[r2SCAN meta-GGA] SnIn2Ni3 (space group P6/mmm): PDOS(E_F) of nickel 3d orbitals per eV per atom of Ni = 0.77, PDOS(E_F) of indium 5s orbitals per eV per atom of In = 0.031, PDOS(E_F) of indium 5p orbitals per eV per atom of In = 0.35, PDOS(E_F) of tin 5s orbitals per eV per atom of Sn = 0.041, PDOS(E_F) of tin 5p orbitals per eV per atom of Sn = 0.31
[r2SCAN meta-GGA] MgIr5Al4 (space group P4/mmm): PDOS(E_F) of iridium 5d orbitals per eV per atom of Ir = 0.14, PDOS(E_F) of aluminum 3p orbitals per eV per atom of Al = 0.061
[r2SCAN meta-GGA] Zn3Au9Ba (space group C2/m): PDOS(E_F) of barium 5d orbitals per eV per atom of Ba = 0.43, PDOS(E_F) of gold 5d orbitals per eV per atom of Au = 0.070, PDOS(E_F) of zinc 3d orbitals per eV per atom of Zn = 0.007
[r2SCAN meta-GGA] SnCu5Pd6 (space group Cmmm): PDOS(E_F) of palladium 4d orbitals per eV per atom of Pd = 0.16, PDOS(E_F) of copper 3d orbitals per eV per atom of Cu = 0.11, PDOS(E_F) of tin 5s orbitals per eV per atom of Sn = 0.054, PDOS(E_F) of tin 5p orbitals per eV per atom of Sn = 0.38
[r2SCAN meta-GGA] AuRhZr2 (space group Amm2): PDOS(E_F) of zirconium 4d orbitals per eV per atom of Zr = 0.82, PDOS(E_F) of rhodium 4d orbitals per eV per atom of Rh = 0.25, PDOS(E_F) of gold 5d orbitals per eV per atom of Au = 0.082
[r2SCAN meta-GGA] Ni2Mn (space group Cmcm): PDOS(E_F) of manganese 3d orbitals per eV per atom of Mn = 0.30, PDOS(E_F) of nickel 3d orbitals per eV per atom of Ni = 0.52
[r2SCAN+U+rVV10] Cs2KNiBr6 (space group P-3m1): PDOS(E_F) of nickel 3d orbitals per eV per atom of Ni = 0.20, PDOS(E_F) of bromine 4p orbitals per eV per atom of Br = 0.33
[r2SCAN meta-GGA] Ag6Ga5Al (space group C2/m): PDOS(E_F) of silver 4d orbitals per eV per atom of Ag = 0.062, PDOS(E_F) of gallium 4s orbitals per eV per atom of Ga = 0.11, PDOS(E_F) of gallium 4p orbitals per eV per atom of Ga = 0.34, PDOS(E_F) of aluminum 3p orbitals per eV per atom of Al = 0.33
[r2SCAN meta-GGA] Ga6FeY4Ge6 (space group Im-3m): PDOS(E_F) of yttrium 4d orbitals per eV per atom of Y = 0.34, PDOS(E_F) of iron 3d orbitals per eV per atom of Fe = 0.73, PDOS(E_F) of gallium 4s orbitals per eV per atom of Ga = 0.065, PDOS(E_F) of gallium 4p orbitals per eV per atom of Ga = 0.16, PDOS(E_F) of germanium 4s orbitals per eV per atom of Ge = 0.053, PDOS(E_F) of germanium 4p orbitals per eV per atom of Ge = 0.22
[r2SCAN meta-GGA] Ga3AuCu4Y2 (space group P-4m2): PDOS(E_F) of yttrium 4d orbitals per eV per atom of Y = 0.94, PDOS(E_F) of copper 3d orbitals per eV per atom of Cu = 0.14, PDOS(E_F) of gold 5d orbitals per eV per atom of Au = 0.12, PDOS(E_F) of gallium 4s orbitals per eV per atom of Ga = 0.042, PDOS(E_F) of gallium 4p orbitals per eV per atom of Ga = 0.66
[r2SCAN meta-GGA] Ir7Y3B2 (space group R-3m): PDOS(E_F) of yttrium 4d orbitals per eV per atom of Y = 0.60, PDOS(E_F) of iridium 5d orbitals per eV per atom of Ir = 0.91, PDOS(E_F) of boron 2p orbitals per eV per atom of B = 0.36
[r2SCAN meta-GGA] InAu4Pd5 (space group P4/mmm): PDOS(E_F) of palladium 4d orbitals per eV per atom of Pd = 0.28, PDOS(E_F) of gold 5d orbitals per eV per atom of Au = 0.13, PDOS(E_F) of indium 5s orbitals per eV per atom of In = 0.052, PDOS(E_F) of indium 5p orbitals per eV per atom of In = 0.27
[r2SCAN meta-GGA] SnCuAs (space group P3m1): PDOS(E_F) of copper 3d orbitals per eV per atom of Cu = 0.082, PDOS(E_F) of tin 5s orbitals per eV per atom of Sn = 0.045, PDOS(E_F) of tin 5p orbitals per eV per atom of Sn = 0.18, PDOS(E_F) of arsenic 4s orbitals per eV per atom of As = 0.006, PDOS(E_F) of arsenic 4p orbitals per eV per atom of As = 0.33
[r2SCAN meta-GGA] GaCoMg2 (space group P63/mmc): PDOS(E_F) of cobalt 3d orbitals per eV per atom of Co = 1.05, PDOS(E_F) of gallium 4s orbitals per eV per atom of Ga = 0.033, PDOS(E_F) of gallium 4p orbitals per eV per atom of Ga = 0.50
[r2SCAN meta-GGA] Ni3Si2 (space group Pnma): PDOS(E_F) of nickel 3d orbitals per eV per atom of Ni = 0.57, PDOS(E_F) of silicon 3p orbitals per eV per atom of Si = 0.32
[r2SCAN+rVV10] GdLa4Se5 (space group R-3m): PDOS(E_F) of lanthanum 5d orbitals per eV per atom of La = 0.84, PDOS(E_F) of lanthanum 4f orbitals per eV per atom of La = 0.21, PDOS(E_F) of gadolinium 5d orbitals per eV per atom of Gd = 0.73, PDOS(E_F) of gadolinium 4f orbitals per eV per atom of Gd = 0.21, PDOS(E_F) of selenium 4p orbitals per eV per atom of Se = 0.064